Computed values

MgZrIrRh (space group P4̄2m); MACE-MPA-0 (machine-learned potential); elastic tensor component C44: 73.23 GPa; νH: 0.342; polycrystalline longitudinal sound velocity: 4.637 km s⁻¹; polycrystalline transverse sound velocity: 2.274 km s⁻¹; θD^el: 298.6 K
Sc₁₀Ge₆C (space group P3̄1m); r²SCAN; atomic volume: 19.1 Å³/atom